{"compound": "TaON (11-1)/CdTe (100) stack", "method": "r2SCAN+rVV10 with HSE06 band edges", "ΔE_v (film relative to the substrate) [eV]": -2.35, "ΔE_c (film relative to the substrate) [eV]": -0.564}
{"compound": "Rb2Mg2Si2O7", "space_group": "P-31m", "method": "r2SCAN", "formation enthalpy [eV/atom]": -2.75}
{"compound": "AuIn4S3", "space_group": "Pmmn, No. 59", "method": "r2SCAN+rVV10", "plasma frequency ω_p [eV]": 2.47, "root mean square (RMS) electron velocity on the Fermi surface [×10⁵ m/s]": 5.23, "resistivity–mean free path product (ρλ) [×10⁻¹⁶ Ω m²]": 44.1, "plasma frequency along the direction where it is lowest [eV]": 1.01, "ħω_p (max) [eV]": 3.28, "product of resistivity and electron mean free path along the most favourable axis [×10⁻¹⁶ Ω m²]": 24.1}
{"compound": "Cu(O2)F2", "space_group": "C2/m", "method": "r2SCAN+rVV10", "V/N [Å^3/atom]": 13.0}
{"compound": "half-Heusler ScPdSb", "system": "Se-for-Sb substitution (Se_Sb), optimal growth conditions for forming the defect", "method": "r2SCAN with HSE06 band edges", "remark": "further charges may be stable", "defect formation energy at mid-gap [eV]": 1.61}
{"compound": "RuO2 (110) (rutile type)/W (110) interface", "method": "r2SCAN+rVV10", "remark": "this method failed its lab check", "interfacial work of separation [J/m^2]": 4.13, "adhesion work (no more than twice the surface energy of the metal) [J/m^2]": 4.13, "equilibrium contact angle [degrees]": 87}
{"compound": "Na2Cu2Si4O11·2H2O", "space_group": "P-1, No. 2", "method": "r2SCAN+U", "shortest H–O bond length [Å]": 0.96, "shortest Si–O bond length [Å]": 1.59, "shortest Cu–O bond length [Å]": 1.93, "shortest Na–O bond length [Å]": 2.32}
{"compound": "Hf4Ir3Cu", "space_group": "I4/mmm, No. 139", "method": "r2SCAN", "electric field gradient V_zz at Hf [×10²¹ V/m²]": -6.80, "abs(C_Q) for Hf [MHz]": 554, "frequency of the uppermost Hf NQR line [MHz]": 119, "electric field gradient V_zz at Cu [×10²¹ V/m²]": -1.94, "η of the EFG at Cu": 0.00}